Within r2SCAN+rVV10, LaRh₂(111) with a V₂AlC(0001) overlayer is found to have a work of separation of 3.10 J/m², a shortest distance across of 2.33 Å and a contact potential of 1.72 eV.

Within r2SCAN+rVV10, RuO₂(100) with a Hf₃Ge(110) overlayer is found to have a work of separation of 6.30 J/m², a shortest distance across of 1.99 Å and a contact potential of -1.88 eV.

KMgH₃(110) with a Pt₅Se₄(001) overlayer was studied in r2SCAN+rVV10 (remark: this method failed a lab check: work of separation), where its work of separation equals 1.15 J/m².

Within r2SCAN+rVV10, Cu₃Au(111) with a Pt₂B(0001) overlayer is found to have a work of separation of 3.73 J/m² and a shortest distance across of 2.59 Å.

Fm-3m TbAs(100) on I-42m Ag2ZnSnS4(001) was studied in r2SCAN+rVV10 (remark: this method failed a lab check: work of separation), where its work of separation equals 0.750 J/m².

Ir(111) on SrO(110) (rock salt structure) was studied in r2SCAN+rVV10 (remark: this method failed a lab check: a work of adhesion's change between two substrates), where its work of separation equals 1.44 J/m², its work of adhesion (at most twice the metal's surface energy) equals 1.44 J/m² and its contact angle equals 120 degrees.

RbLaS₂(0001) with a cubic CdS(111)A overlayer, lattice match 2 was studied in r2SCAN+rVV10, where its work of separation equals 0.533 J/m², its shortest distance across equals 2.74 Å and its interface dipole equals 3.67 eV.

ZnGeN₂(100) with a Hf(101̄0) overlayer was studied in r2SCAN+rVV10 (remark: this method failed a lab check: work of separation), where its work of separation equals 4.28 J/m².

IrO₂(110) with a Sr(0001) overlayer was studied in r2SCAN+rVV10, where its work of separation equals 3.62 J/m², its shortest distance across equals 2.32 Å and its contact potential equals -3.34 eV.

Ga₂AsP(112) [zincblende (110)] with a ZnGeAs₂(110) overlayer, lattice match 2 was studied in r2SCAN+rVV10, where its work of separation equals 1.75 J/m², its shortest distance across equals 2.33 Å and its interface dipole equals 0.00 eV.

Within r2SCAN+rVV10, Fm-3m ScS(100) on Amm2 BaTiO3(100) (remark: this method failed a lab check: work of separation) is found to have a work of separation of 1.54 J/m².

CdBr₂(0001) [4H polytype] with a TlSbTe₂(0001) overlayer was studied in r2SCAN+rVV10, where its work of separation equals 0.14 J/m², its shortest distance across equals 3.47 Å and its interface dipole equals 0.05 eV.

Within r2SCAN+rVV10, MgO(100) with a LaCu₂(0001) overlayer (remark: this method failed a lab check: work of separation) is found to have a work of separation of 0.835 J/m².

Within r2SCAN+rVV10, Ca(111)/rock salt-structured VC(001) is found to have a work of separation of 1.89 J/m², a work of adhesion (at most twice the metal's surface energy) of 1.12 J/m², a contact angle of 0 degrees and a spacing of 2.27 Å.

AgMg(110)/CrB-structured YSi(010) was studied in r2SCAN+rVV10, where its work of separation equals 1.63 J/m², its work of adhesion (at most twice the metal's surface energy) equals 1.63 J/m², its contact angle equals 60 degrees and its spacing equals 2.58 Å.

NdGa₂(0001) with a Li(111) overlayer was studied in r2SCAN+rVV10, where its work of separation equals 2.23 J/m², its shortest distance across equals 2.60 Å and its contact potential equals -1.44 eV.